## CoIrGaAl (space group F-43m)
DFT (r2SCAN) results
magnitude of the Co spin magnetic moment with spin-orbit coupling: 1.07 μ_B

## V2WAl (space group P4/mmm)
DFT (r2SCAN) results
magnitude of the V spin magnetic moment with spin-orbit coupling: 1.03 μ_B

## VPd3Au2 (space group Cmmm)
DFT (r2SCAN) results
magnitude of the V spin magnetic moment with spin-orbit coupling: 1.76 μ_B

## KMgNpCl6 (space group P-31c)
r2SCAN+U results
magnitude of the Np spin magnetic moment with spin-orbit coupling: 3.58 μ_B
spin contribution to the total magnetic moment with SOC: 3.88 μB per formula unit

## CrNpMoO6 (space group P-31c)
r2SCAN+U results
magnitude of the Cr spin magnetic moment with spin-orbit coupling: 2.39 μ_B
magnitude of the Np spin magnetic moment with spin-orbit coupling: 1.29 μ_B
magnitude of the Mo spin magnetic moment with spin-orbit coupling: 1.73 μ_B
spin contribution to the total magnetic moment with SOC: 6.92 μB per formula unit

## InOsO4 (space group P2_1/c)
DFT (r2SCAN) results
magnitude of the Os spin magnetic moment with spin-orbit coupling: 1.14 μ_B

## CsIrNbO6 (space group Imma)
DFT (r2SCAN) results
magnitude of the Ir spin magnetic moment with spin-orbit coupling: 0.89 μ_B

## RbAcMnSe3 (space group P2_1/m)
r2SCAN+rVV10 results
magnitude of the Mn spin magnetic moment with spin-orbit coupling: 4.14 μ_B